{"compound": "Bi2Sn3Se6", "space_group": "R-3m", "method": "r2SCAN meta-GGA", "unit-cell volume (hexagonal axes, 33 atoms) [Å³]": 946.1}
{"compound": "RuPd", "space_group": "P4/mmm", "method": "r2SCAN meta-GGA", "unit-cell volume (2 atoms) [Å³]": 28.41, "volume per atom [Å³]": 14.20}
{"compound": "elpasolite Cs2LiLaBr6", "space_group": "Fm-3m", "method": "HSE06 hybrid DFT", "unit-cell volume (Z = 4) [Å³]": 1478}
{"compound": "Al16O3", "space_group": "P3m1", "method": "r2SCAN+rVV10", "unit-cell volume [Å³]": 283.5, "number of formula units Z": 1, "volume per atom [Å³]": 14.92}
{"compound": "In3AlAs4", "space_group": "I-42m", "method": "PET-OMAD-S (machine-learned potential)", "unit-cell volume [Å³]": 428.5, "number of formula units Z": 2}
{"compound": "Y2MgRh4P3", "space_group": "P-4m2", "method": "r2SCAN meta-GGA", "unit-cell volume (10 atoms) [Å³]": 163.6}
{"compound": "Sn4Ge3Si5", "space_group": "Cm", "method": "AM05", "unit-cell volume [Å³]": 662.4, "number of atoms in the cell": 24, "volume per atom [Å³]": 27.60}
{"compound": "Ba4In4As3P", "space_group": "Pm", "method": "SevenNet-0 (machine-learned potential)", "unit-cell volume [Å³]": 394.9, "number of formula units Z": 1}
{"compound": "Sr2Mg3PdZn4", "space_group": "Pmm2", "method": "DFT (PBEsol)", "unit-cell volume [Å³]": 219.3, "number of atoms in the cell": 10}
{"compound": "Zr2TiSSe5", "space_group": "Cm", "method": "r2SCAN+D3(BJ)", "unit-cell volume [Å³]": 430.0, "number of formula units Z": 2}
{"compound": "MnCN2", "space_group": "R-3m", "method": "HSE06 hybrid DFT", "unit-cell volume (hexagonal axes) [Å³]": 139.9, "number of formula units Z": 3, "volume per atom [Å³]": 11.66}
{"compound": "Hg2SSe", "space_group": "R-3m", "method": "DFT (PBE)", "unit-cell volume (hexagonal axes) [Å³]": 276.6, "number of atoms in the cell": 12}
{"compound": "Li4TaNb3O12", "space_group": "R3", "method": "MACE-MPA-0 (machine-learned potential)", "unit-cell volume (hexagonal axes) [Å³]": 664.0, "number of formula units Z": 3}
{"compound": "MnTe", "space_group": "F-43m", "method": "DFT (PBEsol)", "remark": "not the ground state", "unit-cell volume [Å³]": 242.0, "number of atoms in the cell": 8}
{"compound": "HfPd2Au", "space_group": "P4/mmm", "method": "DFT (PBEsol)", "unit-cell volume [Å³]": 66.30, "number of formula units Z": 1}
{"compound": "Mg2Si3", "space_group": "Pnnm", "method": "PET-OMAD-S (machine-learned potential)", "unit-cell volume [Å³]": 188.4, "number of formula units Z": 2, "volume per atom [Å³]": 18.84}